Calculated properties

r2SCAN+rVV10 run on TiTaSe4 in P2/m finished: interband ε2 (3 eV) = 4.7, interband ε2 (5 eV) = 8.8
r2SCAN run on Rh2IrS6 in C2/m finished: interband ε2 (3 eV) = 17, interband ε2 (5 eV) = 10
r2SCAN run on Zr6SnBi in Amm2, No. 38 finished: interband ε2 (0.5 eV) = 64, interband ε2 (0.75 eV) = 51, interband ε2 (1 eV) = 42, interband ε2 (1.25 eV) = 28, interband ε2 (1.5 eV) = 25, interband ε2 (2 eV) = 22
r2SCAN+rVV10 run on YInPo2 in R-3m, No. 166 finished: interband ε2 (0.5 eV) = 0.01, interband ε2 (0.75 eV) = 0.01, interband ε2 (1 eV) = 0.08, interband ε2 (1.25 eV) = 0.15, interband ε2 (1.5 eV) = 0.58, interband ε2 (2 eV) = 4.3
r2SCAN run on ScHfNb2C4 in R3m, No. 160 finished: interband ε2 (0.5 eV) = 37, interband ε2 (0.75 eV) = 31, interband ε2 (1 eV) = 20, interband ε2 (1.25 eV) = 15, interband ε2 (1.5 eV) = 15, interband ε2 (2 eV) = 16
r2SCAN run on Pt3In8Ga in Pm-3m finished: interband ε2 (3 eV) = 12, interband ε2 (5 eV) = 5.1
r2SCAN run on Au6Al2Ge in C2/m, No. 12 finished: interband ε2 (0.5 eV) = 85, interband ε2 (0.75 eV) = 79, interband ε2 (1 eV) = 50, interband ε2 (1.25 eV) = 39, interband ε2 (1.5 eV) = 32, interband ε2 (2 eV) = 19
r2SCAN run on Ni5Si2 in Cccm, No. 66 finished: interband ε2 (0.5 eV) = 113, interband ε2 (0.75 eV) = 66, interband ε2 (1 eV) = 40, interband ε2 (1.25 eV) = 28, interband ε2 (1.5 eV) = 23, interband ε2 (2 eV) = 20
r2SCAN run on FeRuIr2 in P4/mmm, No. 123 finished: interband ε2 (0.5 eV) = 141, interband ε2 (0.75 eV) = 111, interband ε2 (1 eV) = 107, interband ε2 (1.25 eV) = 82, interband ε2 (1.5 eV) = 58, interband ε2 (2 eV) = 42
r2SCAN run on RhGaAl4 in I41/amd, No. 141 finished: interband ε2 (0.5 eV) = 101, interband ε2 (0.75 eV) = 40, interband ε2 (1 eV) = 23, interband ε2 (1.25 eV) = 16, interband ε2 (1.5 eV) = 10, interband ε2 (2 eV) = 11
r2SCAN run on Ti3Ru2Zn in P4/mmm, No. 123 finished: interband ε2 (3 eV) = 27, interband ε2 (5 eV) = 12
r2SCAN run on Pd4Cu5 in I4/mmm, No. 139 finished: interband ε2 (0.5 eV) = 45, interband ε2 (0.75 eV) = 31, interband ε2 (1 eV) = 29, interband ε2 (1.25 eV) = 25, interband ε2 (1.5 eV) = 23, interband ε2 (2 eV) = 15